DFT-HSE06 predicts that triclinic MnFeTi2O6 [P1, triclinic] has a calculated min. direct gap of 2.66 eV. r2SCAN+U+rVV10 gives monoclinic TlCuCrCl6 [C2, monoclinic] a calculated min. direct gap of 0.83 eV and a bandgap calculated with spin–orbit coupling (SOC) of 0.76 eV. DFT-HSE06 predicts that CaSeO4·2H2O [C2/c] has a calculated min. direct gap of 6.42 eV and a bandgap calculated with spin–orbit coupling (SOC) of 6.42 eV. DFT-HSE06 predicts that AgCd2AlSe4 [I-42m] has a calculated min. direct gap of 1.82 eV. DFT-HSE06 predicts that orthorhombic SrSeO4 [Cmce, orthorhombic] has a calculated min. direct gap of 6.12 eV and a bandgap calculated with spin–orbit coupling (SOC) of 5.91 eV. DFT-HSE06 predicts that rhombohedral Mg2ScUO6 [R3, rhombohedral] has a calculated min. direct gap of 4.04 eV. DFT-HSE06 gives hexagonal SnGe4Si3 [P6_3mc, hexagonal] a calculated min. direct gap of 0.51 eV and a bandgap calculated with spin–orbit coupling (SOC) of 0.41 eV. DFT-HSE06 gives triclinic Li6Ti2O7 [P-1, triclinic] a calculated min. direct gap of 5.06 eV and a bandgap calculated with spin–orbit coupling (SOC) of 4.89 eV. DFT-HSE06 predicts that orthorhombic AuInSe2 [Fdd2, orthorhombic] has a calculated min. direct gap of 2.09 eV, a theoretical density of 6.84 g/cm3 and an E_hull (compound itself excluded from the hull) of 68 meV/atom. DFT-HSE06 gives Sn4OS3 [Pmn21] a calculated min. direct gap of 1.78 eV, a bandgap calculated with spin–orbit coupling (SOC) of 1.04 eV and a calculated min. direct gap (incl. SOC) of 1.74 eV. DFT-HSE06 predicts that monoclinic KMn2Cl6 [C2/m, monoclinic] has a calculated min. direct gap of 0.70 eV. CAM-B3LYP predicts that monoclinic SrHI3O9 [P2_1/c, monoclinic] (on the r2SCAN structure) has a calculated min. direct gap of 7.59 eV. DFT-HSE06 gives monoclinic C10H8O8Zn [C2/c, monoclinic] a calculated min. direct gap of 2.89 eV and a bandgap calculated with spin–orbit coupling (SOC) of 2.86 eV. DFT-HSE06 predicts that monoclinic NpPO4 [P2_1/c, monoclinic] has a calculated min. direct gap of 3.95 eV. r2SCANh predicts that cubic Yb2Ti2O7 [Fd-3m, cubic] has a calculated min. direct gap of 2.72 eV. r2SCAN+rVV10 predicts that triclinic NbAsS5 [P-1, triclinic] has a calculated min. direct gap of 0.64 eV. DFT-HSE06 predicts that cubic Rb2PmPuO6 [Fm-3m, cubic] (remark: 4f levels left out) has a calculated min. direct gap of 3.23 eV. PBE0 gives KSbSe2 [P-1] a calculated min. direct gap of 2.65 eV. r2SCAN+rVV10 gives rhombohedral Tl8SeI3Cl3 [R-3m, rhombohedral] a calculated min. direct gap of 1.51 eV and a bandgap calculated with spin–orbit coupling (SOC) of 1.34 eV. DFT-HSE06 gives orthorhombic NaAlP2S6 [Fdd2, orthorhombic] a calculated min. direct gap of 3.76 eV and a bandgap calculated with spin–orbit coupling (SOC) of 3.70 eV. DFT-HSE06 gives La2AuS4 [P21/c] a calculated min. direct gap of 2.67 eV, a bandgap calculated with spin–orbit coupling (SOC) of 2.47 eV and a calculated min. direct gap (incl. SOC) of 2.65 eV. DFT-HSE06 predicts that cubic Ba2ScNpO6 [Fm-3m, cubic] has a calculated min. direct gap of 2.97 eV. In the lab, CuInTe2 (chalcopyrite, I-42d) shows a band gap of 0.95 eV (298 K). DFT-HSE06 gives CuAu-ordered CuInTe2 [P-4m2] a calculated min. direct gap of 0.87 eV. DFT-r2SCAN gives orthorhombic Sr3SnOSe4 [Cmcm, orthorhombic] a calculated min. direct gap of 2.04 eV. DFT-HSE06 predicts that Na4MnSbO6 [P1] has a calculated min. direct gap of 2.90 eV and a bandgap calculated with spin–orbit coupling (SOC) of 2.85 eV. DFT-HSE06 gives orthorhombic Ti2TaO2N3 [Cmcm, orthorhombic] a calculated min. direct gap of 2.28 eV, a bandgap calculated with spin–orbit coupling (SOC) of 2.23 eV, a theoretical density of 6.21 g/cm3 and an E_hull (compound itself excluded from the hull) of -6 meV/atom. DFT-HSE06 predicts that Ba2NpS6 [P42/nmc] has a calculated min. direct gap of 2.26 eV. optB88-vdW gives RbTi2(PO4)3 [R-3c] a calculated min. direct gap of 2.79 eV. DFT-HSE06 predicts that monoclinic CsZnMnCl5 [C2/c, monoclinic] has a calculated min. direct gap of 5.09 eV. r2SCAN+rVV10 predicts that triclinic KTlGeTe3 [P-1, triclinic] has a calculated min. direct gap of 0.64 eV and a bandgap calculated with spin–orbit coupling (SOC) of 0.52 eV. DFT-HSE06 predicts that monoclinic Ag2IrF6 [C2/m, monoclinic] has a calculated min. direct gap of 1.86 eV. PBE+D3 predicts that cubic Ag7AsS6 [P2_13, cubic] has a calculated min. direct gap of 0.46 eV.